Pb<sub>2</sub>CaP<sub>2</sub> in P6<sub>3</sub>/mmc
functional: r2SCAN+rVV10
electron density of states mass: 0.95 m_e
effective density of conduction states at 300 K: 2.3e+19 per cm³
distance to the next conduction band: 0.38 eV
hole mass: 0.25 m_e
hole density of states mass: 0.30 m_e
effective density of valence states at 300 K: 4.1e+18 per cm³

Hg<sub>2</sub>RbFr<sub>2</sub>F<sub>7</sub> in I4/mmm
functional: DFT (r2SCAN)
electron density of states mass: 0.47 m_e
effective density of conduction states at 300 K: 8.1e+18 per cm³
distance to the next conduction band: 1.28 eV
hole mass: 1.8 m_e
hole density of states mass: 12 m_e
effective density of valence states at 300 K: 9.9e+20 per cm³

C2H6N2O2 in P21/c
functional: r2SCAN+rVV10
electron density of states mass: 2.5 m_e
effective density of conduction states at 300 K: 9.7e+19 per cm³
distance to the next conduction band: 0.15 eV
hole mass: 4.2 m_e
hole density of states mass: 4.8 m_e
effective density of valence states at 300 K: 2.6e+20 per cm³

C<sub>13</sub>HF<sub>9</sub>N<sub>2</sub> in P-1
functional: r2SCAN+rVV10
electron density of states mass: 11 m_e
effective density of conduction states at 300 K: 8.6e+20 per cm³
distance to the next conduction band: 0.07 eV
hole density of states mass: 25 m_e
effective density of valence states at 300 K: 3.2e+21 per cm³
distance to the next valence band: 0.00 eV

Y<sub>3</sub>TeI<sub>7</sub> in P3m1
functional: r2SCAN+rVV10
electron density of states mass: 3.5 m_e
effective density of conduction states at 300 K: 1.6e+20 per cm³
distance to the next conduction band: 0.00 eV
hole mass: 1.2 m_e
hole density of states mass: 2.4 m_e
effective density of valence states at 300 K: 9.1e+19 per cm³

Rb<sub>3</sub>SiS<sub>3</sub> in C2/m
functional: r2SCAN+rVV10
electron density of states mass: 0.91 m_e
effective density of conduction states at 300 K: 2.2e+19 per cm³
distance to the next conduction band: 0.83 eV
hole mass: 2.0 m_e
hole density of states mass: 3.2 m_e
effective density of valence states at 300 K: 1.4e+20 per cm³

Ruddlesden–Popper antiperovskite Li<sub>7</sub>O<sub>2</sub>Br<sub>3</sub>
functional: DFT (r2SCAN)
electron density of states mass: 0.47 m_e
effective density of conduction states at 300 K: 8.1e+18 per cm³
distance to the next conduction band: 1.11 eV
hole mass: 2.4 m_e
hole density of states mass: 6.4 m_e
effective density of valence states at 300 K: 4e+20 per cm³

hexagonal CdLiBO<sub>3</sub>
functional: DFT (r2SCAN)
electron density of states mass: 0.49 m_e
effective density of conduction states at 300 K: 8.7e+18 per cm³
distance to the next conduction band: 2.14 eV
hole mass: 2.2 m_e
hole density of states mass: 2.1 m_e
effective density of valence states at 300 K: 7.7e+19 per cm³